1. HfSnSe4 [C2/m, monoclinic]: r2SCAN+rVV10 monolayer WF 6.14 eV, layer thickness d (between outermost atomic centres) 3.14 Å, basal spacing of the crystal 6.29 Å, shortest interlayer contact 3.81 Å